DFT results

(SF3)(BF4) in Pnma, #62, element: S | BSE on r2SCAN | depth of the S K edge's first peak under the conduction band by the Bethe-Salpeter equation: 7.8 eV | linear dichroism of the S K edge: 2.02 Mb